Simulation summary

At the r2SCAN+rVV10 level, UGd$_{3}$O$_{4}$Br$_{4}$ [#38] shows a layer spacing in the crystal of 7.90 Å and a shortest contact between layers of 3.66 Å.
According to r2SCAN+rVV10, FeC$_{6}$N$_{2}$H$_{4}$Br$_{2}$ [#26] has a layer spacing in the crystal of 7.18 Å and a shortest contact between layers of 2.30 Å.
According to r2SCAN+rVV10, GaOF [#59] has a layer spacing in the crystal of 5.65 Å and a shortest contact between layers of 2.81 Å.
At the r2SCAN+rVV10 level, AsTe$_{2}$ [#62] shows a layer spacing in the crystal of 5.02 Å and a shortest contact between layers of 3.76 Å.